{"compound": "Pm3Er", "space_group": "P63/mmc, No. 194", "method": "PBEsol, quasi-harmonic to first order", "average linear thermal expansion coefficient at 300 K (PBEsol) [×10⁻⁶ K⁻¹]": 6.9, "average α_L (PBEsol, 300–1000 K) [×10⁻⁶ K⁻¹]": 7.8, "mode-averaged Grüneisen parameter at 300 K calculated with the PBEsol functional": 0.59, "thermal pressure coefficient αK_T at 300 K (PBEsol) [MPa/K]": 0.79}